Simulation summary

At the CHGNet 0.3.0 (machine-learned potential) level, SrCu₂O₃ (space group Cmmm, no. 65) shows a unit-cell volume of 162.2 Å³ and a number of atoms in the cell of 12.